We ran r2SCAN+U on CoVO4 (Cmcm) and found that its stiffness coefficient c44 is 98.1 GPa, its stiffness coefficient c55 is 63.4 GPa and its stiffness coefficient c66 is 66.3 GPa. We ran r2SCAN on Zr6IrSn2 (P-62m) and found that its stiffness coefficient c11 is 188 GPa, its stiffness coefficient c12 is 79.8 GPa, its stiffness coefficient c13 is 95.7 GPa, its stiffness coefficient c33 is 152 GPa and its stiffness coefficient c44 is 73.1 GPa. We ran r2SCAN on Y4GaSe2S (P2/m) and found that its stiffness coefficient c46 is 21.1 GPa. When La2Y3N4 (C2/m) is calculated with r2SCAN, the stiffness coefficient c44 is 64.4 GPa, the stiffness coefficient c55 is 56.0 GPa, the stiffness coefficient c66 is 79.9 GPa, the stiffness coefficient c15 is 2.9 GPa, the stiffness coefficient c25 is 5.6 GPa and the stiffness coefficient c35 is -2.4 GPa. We ran r2SCAN+rVV10 on KTiPSe5 (C2/m) and found that its stiffness coefficient c11 is 38.9 GPa, its stiffness coefficient c12 is 10.1 GPa, its stiffness coefficient c13 is 9.4 GPa, its stiffness coefficient c22 is 53.9 GPa, its stiffness coefficient c23 is 7.1 GPa and its stiffness coefficient c33 is 30.2 GPa. When PrB2O4Cl (P-1) is calculated with r2SCAN, the stiffness coefficient c44 is 21.2 GPa, the stiffness coefficient c55 is 17.9 GPa, the stiffness coefficient c66 is 58.7 GPa, the stiffness coefficient c14 is 3.7 GPa, the stiffness coefficient c15 is -1.0 GPa and the stiffness coefficient c16 is 6.6 GPa. We ran r2SCAN on Y4FeAu (C2/c) and found that its stiffness coefficient c46 is -0.8 GPa. We ran r2SCAN on Ca2RhAs2 (C2/m) and found that its stiffness coefficient c11 is 90.7 GPa, its stiffness coefficient c12 is 60.4 GPa, its stiffness coefficient c13 is 27.1 GPa, its stiffness coefficient c22 is 145 GPa, its stiffness coefficient c23 is 33.3 GPa and its stiffness coefficient c33 is 104 GPa. When trithallium lead pentabromide (P41) is calculated with r2SCAN+rVV10, the stiffness coefficient c16 is -0.5 GPa. When C15H12O2S (P-1) is calculated with r2SCAN+rVV10, the stiffness coefficient c24 is 4.3 GPa, the stiffness coefficient c25 is -1.3 GPa, the stiffness coefficient c26 is -0.8 GPa, the stiffness coefficient c34 is 1.9 GPa, the stiffness coefficient c35 is -0.5 GPa and the stiffness coefficient c36 is 0.6 GPa. When lithium zinc germanate (Pc) is calculated with r2SCAN, the stiffness coefficient c46 is 1.0 GPa. We ran r2SCAN on Ca2Rh3As2 (C2/m) and found that its stiffness coefficient c44 is 50.2 GPa, its stiffness coefficient c55 is 28.7 GPa, its stiffness coefficient c66 is 39.3 GPa, its stiffness coefficient c15 is -5.0 GPa, its stiffness coefficient c25 is -5.9 GPa and its stiffness coefficient c35 is 11.5 GPa.